Calculated properties

Formula, Symmetry, Theory, Result
tetragonal Ag3CuTi8, P4/mmm, r2SCAN, average Bader volume per Ti atom 13.8 Å³; average Bader volume per Cu atom 18.1 Å³; average Bader volume per Ag atom 21.9 Å³
rhombohedral Zn9CaSr2, R-3m, r2SCAN, average Bader volume per Sr atom 19.0 Å³; average Bader volume per Ca atom 15.1 Å³; average Bader volume per Zn atom 20.3 Å³
triclinic Pt7Rh4W, P-1, r2SCAN, average Bader volume per W atom 12.3 Å³; average Bader volume per Rh atom 13.7 Å³; average Bader volume per Pt atom 15.7 Å³
Fe2(PO4)3, R-3c, r2SCAN+U, average Bader volume per Fe atom 7.3 Å³; average Bader volume per P atom 2.8 Å³; average Bader volume per O atom 16.6 Å³
orthorhombic Sn4Pd2Ir2La3, Immm, r2SCAN, average Bader volume per La atom 23.1 Å³; average Bader volume per Ir atom 23.1 Å³; average Bader volume per Pd atom 26.4 Å³; average Bader volume per Sn atom 24.4 Å³
orthorhombic Zn5Cu3, Cmmm, r2SCAN, average Bader volume per Cu atom 12.9 Å³; average Bader volume per Zn atom 12.7 Å³
rhombohedral MnCaSr3O6, R-3c, r2SCAN+U, average Bader volume per Sr atom 16.3 Å³; average Bader volume per Ca atom 11.8 Å³; average Bader volume per Mn atom 6.8 Å³; average Bader volume per O atom 14.1 Å³
rhombohedral Cu17Ca2, R-3m, r2SCAN, average Bader volume per Ca atom 12.9 Å³; average Bader volume per Cu atom 13.6 Å³
Nb5Au4Si4, I4/m, r2SCAN, average Bader volume per Nb atom 15.1 Å³; average Bader volume per Au atom 19.7 Å³; average Bader volume per Si atom 14.5 Å³
trigonal Ga2Au2AgBa, P-3m1, r2SCAN, average Bader volume per Ba atom 28.2 Å³; average Bader volume per Ag atom 17.8 Å³; average Bader volume per Au atom 26.9 Å³; average Bader volume per Ga atom 17.9 Å³
LiYUSe4, Imma, r2SCAN+rVV10, average Bader volume per Li atom 4.3 Å³; average Bader volume per Y atom 15.1 Å³; average Bader volume per U atom 20.9 Å³; average Bader volume per Se atom 39.3 Å³
tetragonal SnInLa6, P4/mmm, r2SCAN, average Bader volume per La atom 29.5 Å³; average Bader volume per In atom 41.2 Å³; average Bader volume per Sn atom 41.9 Å³